Calculated properties

Br2 I1 Zr1 (Amm2), Se<sub>I</sub> center, 1 in 8; HSE06+D3(BJ); computed largest spacing between adjacent energy levels near the Fermi level: 0.497 eV; computed E<sub>LUMO</sub> − E<sub>HOMO</sub>: 0.000 eV